HSEsol gives YHo3N4 (Pm-3m, No. 221) (remark: another spin order may be lower) a M_tot per f.u. of 12.0 μB.
AM05 gives B2 MnAu (Pm-3m) a M_tot per f.u. of 0.00 μB.
r²SCAN gives Sc3HgO (Pm-3m, No. 221) a M_tot per f.u. of 0.00 μB.
r²SCAN gives Fe4Ni (I4/m) a M_tot per f.u. of 11.94 μB.
GGA-PBE gives NbMnB (Fmmm, No. 69) (remark: another spin order may be lower) a M_tot per f.u. of 0.94 μB.
r²SCAN predicts that CaMg2CdS4 (Pmn21, No. 31) has a M_tot per f.u. of 0.00 μB.
r²SCAN predicts that SrCdO2 (I41/amd, No. 141) has a M_tot per f.u. of 0.00 μB.
r2SCAN+U gives V5Mo2O19 (Pm, No. 6) (remark: the magnetic order is undecided) a M_tot per f.u. of 1.00 μB.
r²SCAN predicts that LiSi2N3 (Cmc21, No. 36) has a M_tot per f.u. of 0.00 μB.
GGA-PBE gives MnFeCr4S8 (F-43m, No. 216) (remark: not the ground state) a M_tot per f.u. of 20.27 μB.
r2SCAN+D4 predicts that Bi(HSeO3)(SeO3) (Cmc21, No. 36) has a M_tot per f.u. of 0.00 μB.
r²SCAN gives Ti3Te (I-4, No. 82) a M_tot per f.u. of 0.2 μB.
r2SCAN+rVV10 predicts that ZnCoS2 (P3m1, No. 156) has a M_tot per f.u. of 0.00 μB.
GGA-PBEsol gives VCr3SeS5 (P1) (remark: not the ground state) a M_tot per f.u. of 9.70 μB.
GGA-PBEsol predicts that CeYCu4In2 (P4/mmm, No. 123) (remark: doubtful) has a M_tot per f.u. of 0.30 μB.
GGA-PBEsol predicts that NdMnO3 (Pm-3m, No. 221) (remark: not the ground state) has a M_tot per f.u. of 6.61 μB.
r²SCAN predicts that Ca2Y2O5 (P-3) has a M_tot per f.u. of 0.00 μB.
r²SCAN predicts that LiPtAs (Cmcm) has a M_tot per f.u. of 0.00 μB.
HSEsol gives SrCu2O2 (I41/amd, No. 141) a M_tot per f.u. of 0.00 μB.
r2SCAN+U predicts that MnPdTeO6 (P-31c, No. 163) has a M_tot per f.u. of 0.00 μB.
GGA-PBEsol gives NdZn2Si2 (I4/mmm, No. 139) (remark: other calculations of this phase find no net moment) a M_tot per f.u. of 3.59 μB.
r2SCAN+rVV10 predicts that Pt3Rh4Se11S2 (P3, No. 143) (remark: the magnetic order is undecided) has a M_tot per f.u. of 0.00 μB.
r2SCAN+rVV10 predicts that CrSb2S4Br (C2/m, No. 12) has a M_tot per f.u. of 0.00 μB.
r²SCAN predicts that BeCo2O4 (Fd-3m, No. 227) has a M_tot per f.u. of 0.00 μB.
GGA-PBEsol gives MnSnNAs (P3m1, No. 156) (remark: another spin order may be lower) a M_tot per f.u. of 2.69 μB.
r²SCAN gives TcSi2 (Fm-3m, No. 225) a M_tot per f.u. of 0.00 μB.
r²SCAN predicts that V4Mn2C3 (P4/mmm, No. 123) has a M_tot per f.u. of 3.55 μB.
HSE06+D3 gives MgGe4S2 (P-3m1) a M_tot per f.u. of 0.00 μB.
r²SCAN predicts that Ag2PdCl4 (P4/mmm, No. 123) has a M_tot per f.u. of 0.00 μB.
r²SCAN predicts that Sc2ZrN2 (Immm, No. 71) has a M_tot per f.u. of 0.00 μB.
r²SCAN gives CsMnFeO6 (P312, No. 149) (remark: another spin order may be lower) a M_tot per f.u. of 4.00 μB.
r²SCAN gives NaMn4As3 (P4/mmm, No. 123) a M_tot per f.u. of 0.00 μB.